Simulation summary

divanadium pentoxide (V2O5) in C2/m / r2SCAN+rVV10 / unit cell volume (28 atoms): 362.9 Å³ / volume per atom: 12.96 Å³
Cu2SrSe2 in I4/mmm / HSE06 / unit cell volume: 204.4 Å³ / number of atoms in the cell: 10
InAu2SbBi2 in Cm / PBEsol / unit cell volume (Z = 2): 316.4 Å³
SnTi2Se6 in C2/m / LDA / unit cell volume: 400.8 Å³ / number of formula units Z: 2
lanthanum scandium oxide (LaScO3) in P3m1 / PBE / unit cell volume: 70.61 Å³ / number of atoms in the cell: 5
AlTi2VO8 in I-4 / PBE / unit cell volume: 231.6 Å³ / number of formula units Z: 2
PbAg7P3S12 in P21/c / B3LYP (remark: it relaxed far from the starting structure) / unit cell volume: 2291 Å³ / number of atoms in the cell: 92
Ta2HfMgN4 in Pmma / r²SCAN / unit cell volume (16 atoms): 169.3 Å³
PbCd15Ge8Si8P32 in P2 / r2SCANh / unit cell volume: 1404 Å³ / number of formula units Z: 1 / volume per atom: 21.93 Å³
Mn2Np in Fd-3m / PBEsol (remark: doubtful: the run may have ended in a false, metastable or unconverged electronic or spin state) / unit cell volume: 316.7 Å³ / number of atoms in the cell: 24
SiGe in P3m1 / Tersoff (force field) / unit cell volume: 255.3 Å³ / number of atoms in the cell: 12
Ti2GaSi3 in Pmma / r²SCAN / unit cell volume (Z = 2): 175.2 Å³
Tb2O2S in P-3m1 / r²SCAN / unit cell volume (5 atoms): 82.76 Å³ / volume per atom: 16.55 Å³
Ge4InBi3Te10 in Pm / r²SCAN / unit cell volume (Z = 1): 597.3 Å³
TaOs3 in Pm-3m / r²SCAN / unit cell volume (Z = 1): 59.60 Å³ / volume per atom: 14.90 Å³
rubidium hexatitanate (Rb2Ti6O13) in C2/m / HSE06 / unit cell volume (42 atoms): 543.1 Å³ / volume per atom: 12.93 Å³
Ga4Ti3Hf in Pmma / r²SCAN / unit cell volume: 259.8 Å³ / number of atoms in the cell: 16
Ca2TiO4 in Pbca / HSE06 / unit cell volume: 345.8 Å³ / number of formula units Z: 4 / volume per atom: 12.35 Å³
Rb2SiSb2 in Ibam / SevenNet-0+D3(BJ) (machine-learned potential) / unit cell volume (20 atoms): 760.2 Å³ / volume per atom: 38.01 Å³
Ga3ZnY2 in P3m1 / r2SCAN+SOC / unit cell volume (6 atoms): 120.7 Å³
CuZnGaS3 in Cm / PBEsol / unit cell volume: 446.8 Å³ / number of atoms in the cell: 24
Ga3InBa2Ge4 in P-4m2 / r²SCAN / unit cell volume: 240.3 Å³ / number of formula units Z: 1 / volume per atom: 24.03 Å³
ZnCd3RbPAs2 in Pmm2 / PET-OMAD-S (machine-learned potential) / unit cell volume (8 atoms): 194.5 Å³ / volume per atom: 24.31 Å³
AlInSb2 in P-4m2 / PBE / unit cell volume: 133.2 Å³ / number of formula units Z: 1 / volume per atom: 33.31 Å³